r2SCAN+U predicts that orthorhombic VScO$_3$ (Pnma) has a vibrational entropy at 50 K of 2.5 J/(mol K), a vibrational entropy at 100 K of 14.5 J/(mol K), a vibrational entropy at 200 K of 49.5 J/(mol K), a vibrational entropy at 298 K of 82.5 J/(mol K), a vibrational entropy at 600 K of 157.0 J/(mol K) and a vibrational entropy at 1000 K of 218.0 J/(mol K). r2SCAN, quasi-harmonic to first order, at constant pressure, with the electrons' part, if any predicts that orthorhombic ZnMg$_2$SeS$_2$ (Cmc2$_1$) has a C$_p$(300 K) from r2SCAN of 135.6 J/(mol K). PBEsol+DMFT predicts that hexagonal PbNb$_2$C (P6$_3$/mmc) (lattice parameters set to Nb$_2$GaC values) has an electronic specific heat coefficient C$_{el}$/T of 4.032 mJ/(mol K²). r²SCAN predicts that tetragonal SnIn$_4$Ag$_3$Ba$_2$ (P-4m2) has an energy above the hull (EAH) of 40 meV atom⁻¹, a cohesive energy of 2.96 eV per atom, a DOS(E$_F$) of 0.47 per eV per atom, a γ$_{band}$ of 11.0 mJ/(mol K²), a crystal density of 7.08 g/cm3 and a heat of formation with spin-orbit effects included of -0.409 eV per atom. r²SCAN predicts that monoclinic AlAu$_3$Ag (P2$_1$/c) has an energy above the hull (EAH) of 52 meV atom⁻¹, a cohesive energy of 3.52 eV per atom, a DOS(E$_F$) of 0.28 per eV per atom, a γ$_{band}$ of 3.30 mJ/(mol K²), a crystal density of 13.53 g/cm3 and a heat of formation with spin-orbit effects included of -0.181 eV per atom. harmonic phonons (r2SCAN, with PBEsol+U's Born charges) gives rhombohedral Pd$_7$BaClF$_{15}$ (R3) a ratio of upper to lower edge energy of the lowest-energy phonon gap with the r2SCAN meta-GGA (taken as 1 if gapless) of 1.06, a ZPVE (r²SCAN) of 41.5 meV atom⁻¹, a vibrational entropy S$_{vib}$ at 298 K (r2SCAN) of 679 J/(mol K) and a C$_V$(298 K) from r2SCAN harmonic phonons of 535 J/(mol K). r²SCAN gives CeSc3Ru3 (R3m) an energy above the hull (EAH) of 4 meV atom⁻¹, a cohesive energy of 5.53 eV per atom, a DOS(E$_F$) of 0.46 per eV per atom, a γ$_{band}$ of 7.63 mJ/(mol K²) and a crystal density of 7.22 g/cm3. PBEsol+DMFT gives trigonal WNbCr$_2$N$_4$ (P3m1) (-0.8% (0001) biaxial strain) an electronic specific heat coefficient C$_{el}$/T of 10.016 mJ/(mol K²). GGA-PBEsol gives cubic PdV$_3$N (Pm-3m) a min. optical phonon freq. at Γ (imag. as negative) of 164.0 cm-1, an orientation-averaged linear thermal expansion coefficient α$_L$(300 K) of 6.681 ×10⁻⁶ K⁻¹, a heat-capacity-weighted average of the mode Grüneisen parameters at room temperature of 1.699, a C$_p$ at room temperature of 106.90 J/(mol K) and an entropy at 298.15 K of 125.15 J/(mol K). r²SCAN predicts that orthorhombic SnBa$_2$S$_3$F$_2$ (Pnma) has a vibrational entropy at 50 K of 32.0 J/(mol K), a vibrational entropy at 100 K of 94.4 J/(mol K), a vibrational entropy at 200 K of 196.8 J/(mol K), a vibrational entropy at 298 K of 268.0 J/(mol K), a vibrational entropy at 600 K of 402.4 J/(mol K) and a vibrational entropy at 1000 K of 503.2 J/(mol K). r²SCAN predicts that Zr2Zn7 (R-3m) has an energy above the hull (EAH) of 35 meV atom⁻¹, a cohesive energy of 2.67 eV per atom, a DOS(E$_F$) of 0.49 per eV per atom, a γ$_{band}$ of 10.26 mJ/(mol K²) and a crystal density of 7.51 g/cm3. r²SCAN gives tetragonal Pd$_2$NbTi (P4/mmm) an energy above the hull (EAH) of 110 meV atom⁻¹, a cohesive energy of 5.21 eV per atom, a DOS(E$_F$) of 1.04 per eV per atom, a γ$_{band}$ of 9.80 mJ/(mol K²) and a crystal density of 9.36 g/cm3. r²SCAN gives tetragonal Ga$_3$Rb (I-4m2) a vibrational entropy at 50 K of 26.0 J/(mol K), a vibrational entropy at 100 K of 68.8 J/(mol K), a vibrational entropy at 200 K of 128.0 J/(mol K), a vibrational entropy at 298 K of 166.0 J/(mol K), a vibrational entropy at 600 K of 234.4 J/(mol K) and a vibrational entropy at 1000 K of 284.8 J/(mol K). r²SCAN predicts that monoclinic W$_3$V$_2$Nb$_2$ (C2/m) has an energy above the hull (EAH) of 68 meV atom⁻¹, a cohesive energy of 6.60 eV per atom, a DOS(E$_F$) of 0.77 per eV per atom, a γ$_{band}$ of 12.67 mJ/(mol K²), a crystal density of 12.64 g/cm3 and a heat of formation with spin-orbit effects included of -0.003 eV per atom. r²SCAN predicts that orthorhombic AlFe$_2$Zr$_6$ (Immm) has an energy above the hull (EAH) of 136 meV atom⁻¹, a cohesive energy of 5.30 eV per atom, a DOS(E$_F$) of 1.01 per eV per atom, a γ$_{band}$ of 21.42 mJ/(mol K²) and a crystal density of 6.31 g/cm3. PBEsol+DMFT gives hexagonal Rh$_3$CaGe$_2$ (P6/mmm) an electronic specific heat coefficient C$_{el}$/T of 6.486 mJ/(mol K²).